[r2SCAN+rVV10] CsSmSe2 in R-3m: volume of the unit cell (hexagonal axes, 12 atoms) = 398.4 Å³
[DFT (r2SCAN)] Mg2PdSi in P63/mmc: volume of the unit cell = 136.9 Å³, number of formula units Z = 2
[DFT-PBEsol] monoclinic ordered GaP0.25Sb0.75 in Cm, #8: volume of the unit cell (16 atoms) = 420.5 Å³, volume per atom = 26.28 Å³
[DFT (r2SCAN)] monoclinic rhenium dinitride in P21/c, #14: volume of the unit cell (12 atoms) = 107.3 Å³
[PET-OMat-S (machine-learned potential)] hexagonal TaWB4 in P-6m2, #187: volume of the unit cell = 114.3 Å³, number of formula units Z = 2
[CHGNet 0.3.0 (machine-learned potential)] tetragonal Zr5Te4 in I4/m, #87: volume of the unit cell (Z = 2) = 464.8 Å³, volume per atom = 25.82 Å³
[r2SCAN+rVV10] monoclinic GaAlSe3 in Cc, #9: volume of the unit cell = 493.0 Å³, number of atoms in the cell = 20, volume per atom = 24.65 Å³
[vdW-DF3-opt2] triclinic AsTeS2 in P1, #1: volume of the unit cell (8 atoms) = 213.1 Å³, volume per atom = 26.64 Å³
[DFT (r2SCAN)] monoclinic LuMn5Bi6 in C2/m, #12: volume of the unit cell = 613.9 Å³, number of atoms in the cell = 24
[DFT (r2SCAN)] trigonal GaSnSbO6 in P-31c, #163: volume of the unit cell = 198.2 Å³, number of formula units Z = 2, volume per atom = 11.01 Å³
[DFT-PBE] hexagonal HoNi6In6 in P6/mmm, #191: volume of the unit cell = 218.3 Å³, number of formula units Z = 1
[hybrid DFT (HSE06)] SrZnO2 in P3121: volume of the unit cell = 183.0 Å³, number of atoms in the cell = 12
[DFT (LDA)] tetragonal CaAgTeF in P4/nmm, #129: volume of the unit cell (8 atoms) = 153.5 Å³, volume per atom = 19.19 Å³
[BLYP+D3(BJ)] rhombohedral TlGa3AlP5 in R3m, #160: volume of the unit cell (hexagonal axes) = 657.8 Å³, number of atoms in the cell = 30
[PET-OMat-S+D3(BJ) (machine-learned potential)] monoclinic scandium oxyiodide in C2/m, #12: volume of the unit cell = 529.0 Å³, number of atoms in the cell = 24
[r2SCAN+D3(BJ)] Ca3VN3 in Cmcm: volume of the unit cell = 436.2 Å³, number of formula units Z = 4
[DFT (r2SCAN)] orthorhombic CuSi2N3 in Cmc21, #36: volume of the unit cell (Z = 4) = 237.6 Å³, volume per atom = 9.900 Å³
[DFT (r2SCAN)] orthorhombic Cu10InPb in Pmmm, #47: volume of the unit cell (Z = 1) = 161.1 Å³
[hybrid DFT (HSE06)] BaCdAl4O8 in P-31m: volume of the unit cell (14 atoms) = 175.1 Å³, volume per atom = 12.51 Å³
[DFT (r2SCAN)] Fe2BiO in I41/amd: volume of the unit cell (Z = 4) = 283.7 Å³
[PET-MAD-S 1.6 (machine-learned potential)] BaMgAu2Al2 in P-3m1: volume of the unit cell = 138.2 Å³, number of formula units Z = 1, volume per atom = 23.03 Å³
[PET-OMAD-S (machine-learned potential)] α-SnS in Pnma: volume of the unit cell (8 atoms) = 185.6 Å³, volume per atom = 23.20 Å³
[DFT-PBEsol] tetragonal V6WPt in I4/mmm, #139: volume of the unit cell = 214.1 Å³, number of atoms in the cell = 16
[LAK] orthorhombic niobium trialuminide in Cmmm, #65: volume of the unit cell = 132.2 Å³, number of atoms in the cell = 8